Sn in Si(001) under +3% strain exposed to Br at Δμ_Br = 0 eV by LDA => clearing potential -1.14 eV, mean surface stress 0.323 N/m, distance to a phase boundary 1.1 eV